- α-germanium nitride, Ga_Ge center, 6c position, (x, y, z) = (0.09, 0.83, 0.3): r2SCAN with HSE06 band edges (remark: further charges may be stable) FWHM at 300 K of the luminescence from electron capture by a centre of charge 0 0.54 eV
- rocksalt magnesium oxide, O_i center: r2SCAN with HSE06 band edges (remark: further charges may be stable) luminescence band width at 300 K for capture of a hole by the defect with charge -2 0.86 eV
- B-tantalum pentoxide, V_O center, 8f (0.11, 0.45, 0.97): DFT-HSE06 (remark: further charges may be stable) luminescence band width at 300 K for capture of a hole by the defect with charge +1 0.68 eV
- Sr4O(SeO3)Se2 in Pm, V_O center, 1a (0.88, 0, 0.59): r2SCAN with HSE06 band edges (remark: further charges may be stable) luminescence band width at 300 K for capture of a hole by the defect with charge -2 0.53 eV
- 4H-silicon carbide, V_C center, 2a (0, 0, 0.19): r2SCAN with HSE06 band edges luminescence band width at 300 K for capture of a hole by the defect with charge +1 0.51 eV
- double perovskite Sr2CaWO6 in P21/c, Nb_W center: r2SCAN with HSE06 band edges FWHM at 300 K of the luminescence from electron capture by a centre of charge 0 0.70 eV
- Mg6ZrO8 in Fm-3m, Cl_O center, 24e site (0.24, 0, 0): r2SCAN with HSE06 band edges (remark: further charges may be stable; The perfect crystal gains by a distortion that a defect or a carrier set off in another calculation, so it is probably unstable at 0 K, and these numbers are for the undistorted form) luminescence band width at 300 K for capture of a hole by the defect with charge 0 0.73 eV
- fergusonite lutetium niobate in C2/c, F_O center, 8f (0.17, 0.29, 0.66): r2SCAN with HSE06 band edges (remark: further charges may be stable) luminescence band width at 300 K for capture of a hole by the defect with charge 0 0.64 eV
- stillwellite-type barium borophosphate, Ge_B center: r2SCAN with HSE06 band edges (remark: further charges may be stable) luminescence band width at 300 K for capture of a hole by the defect with charge 0 0.98 eV
- magnesite (magnesium carbonate) in R-3c, N_O center: r2SCAN with HSE06 band edges (remark: further charges may be stable) FWHM at 300 K of the luminescence from electron capture by a centre of charge 0 0.94 eV
- β-silicon nitride, Si_N center, 2c site (1/3, 2/3, 0.25): DFT-HSE06 (remark: further charges may be stable) luminescence band width at 300 K for capture of a hole by the defect with charge -1 0.63 eV
- HfZr3O8 in I-42m, Nb_Hf center: DFT-HSE06 luminescence band width at 300 K for capture of a hole by the defect with charge 0 0.69 eV
- Y6WO12 in R-3, Zr_Y center: r2SCAN with HSE06 band edges (remark: further charges may be stable) luminescence band width at 300 K for capture of a hole by the defect with charge 0 0.67 eV
- t-zirconia, Ru_i center: r2SCAN with HSE06 band edges (remark: further charges may be stable) FWHM at 300 K of the luminescence from electron capture by a centre of charge +3 0.63 eV
- Cu4SnP10 in R3m, O_P center, 9b (0.16, 0.84, 0.83): r2SCAN with HSE06 band edges (remark: further charges may be stable) luminescence band width at 300 K for capture of a hole by the defect with charge -1 0.26 eV
- hafnium tetraiodide (HfI4) in C2/c, I_i center: r2SCAN+rVV10 with HSE06 band edges FWHM at 300 K of the luminescence from electron capture by a centre of charge 0 0.36 eV